First-principles data

formula  space group  case  theory  remark  result
plumbous iodide  -  isolated sheet  DFT (PBEsol)  -  hole effective mass m_h* harmonically averaged over directions 1.131 m₀
Ba3Al2Se6  I4/mmm, #139  -  r²SCAN+D3(BJ)  doubtful: it includes the strain energy of another functional's geometry  ΔE_f -1.73 eV per atom
CsRbH2Te2  P21/m  2 + 2 superlattice  DFT (PBEsol)  -  ΔE_f -0.51 eV per atom
luzonite (Cu3AsS4)  -  substitutional nitrogen impurity at the sulfur site (N_S), in the growth environment that most promotes this defect  r²SCAN with HSE06 band edges  further charges may be stable  formation energy with the Fermi level at midgap 3.10 eV
CuU3O10  P-1, #2  temp. 600 K  r2SCAN meta-GGA  -  lattice thermal conductivity along the a axis within a single 100 nm grain 1.9 W/m-K; intragrain lattice thermal conductivity along b for a grain size of 100 nm 1.7 W/m-K; single-grain lattice thermal conductivity κ_l (c axis, 100 nm grain) 2.1 W/m-K
CaZn  Pnma, #62  -  HSE06 hybrid DFT  -  K_0 30 GPa
NaCl-type yttrium monoarsenide  -  -  r2SCAN meta-GGA  metallic, and in good metals electrons carry most of the heat  electronic part of the thermal conductivity at 300 K derived from the electrical resistivity via the W–F law 19 W/m-K; Pugh's ratio B/G 1.42; compressional wave velocity 5.37 km/s; shear wave velocity 3.23 km/s; Debye-averaged speed of sound 3.58 km/s; Debye temperature θ_D 366 K; minimum phonon thermal conductivity 0.78 W/m-K
NbCuGa  Amm2  -  r2SCAN meta-GGA  -  average volume per atom 14.4 A^3/atom